CuPt-ordered InAlP2, at 3 GPa by SevenNet-0 (machine-learned potential) => volume 22.6 Å³/atom
Ta7Cr in Cmmm by optB88-vdW => volume 17.4 Å³/atom